We ran r²SCAN+U on tetragonal InGaNpCl6 (P42nm, No. 102) and found that its energy above the ground-state hull is 192 meV/atom and its mass density is 3.39 g cm⁻³.

We ran r²SCAN+D4 on tetragonal NaLi2AgI4 (I-42m, No. 121) (-1.5% uniaxial strain parallel to [110]) and found that its volume is 35 Å³/atom.

We ran r²SCAN+U shifted to the HSE06 gap on V2O2F3 (Cc) and found that its long-wavelength refractive index is 2.22, its electronic part of the relative permittivity (εel) is 4.93, its refractive index at a wavelength of 589 nm is 3.15, its long-wavelength Δn is 0.688, its birefringence at a wavelength of 589 nm is 1.997 and its direct absorption edge (α = 1 μm⁻¹) is 2.12 eV.

We ran r²SCAN+U on the neutral oxygen vacancy in monoclinic CaV2O4 (P21/c, No. 14) (lattice site 4e, (x, y, z) = (0.25, 0.57, 0.08), at the O-rich chemical potential) and found that its energy of formation is 5.9 eV.

When Y2Pd3Ag2 (C2/m) is calculated with DFT (r2SCAN), the Vzz at the Y nucleus is -4.46 ×10²¹ V/m², the Y quadrupolar asymmetry parameter ηQ is 0.86, the Vzz at the Ag nucleus is -5.22 ×10²¹ V/m² and the Ag quadrupolar asymmetry parameter ηQ is 0.55.

We ran DFT (r2SCAN) on monoclinic Cd2UO5 (C2/c, No. 15) and found that its shear elastic modulus is 25.6 GPa, its modulus of elasticity in tension is 71.3 GPa, its Poisson's ratio is 0.39, its mass density is 7.70 g cm⁻³, its bulk modulus is 112 GPa and its universal anisotropy index (5G_V/GR + KV/KR − 6) is 0.89.

When Hg3ZrSe2F6 (P-3m1) is calculated with DFT (r2SCAN), the in-plane (ab) electron effective mass is 0.72 m_e and the me*[001] is 0.67 m_e.

When tetragonal FePt3 (I4/mmm, No. 139) is calculated with DFT (r2SCAN), the N(E) within ~0.2 eV of EF is 0.815 states/eV per atom, the ⟨vF⟩ is 3.293 10⁵ m/s, the spin polarization near the Fermi level is -20.22 %, the maximum atom-resolved spin moment is 3.487 μB and the M_orb for the most magnetic atomic species is 0.091 μB. In experiments on FePt3 (phase not stated), the ordered moment is 3.3 μB (for Fe).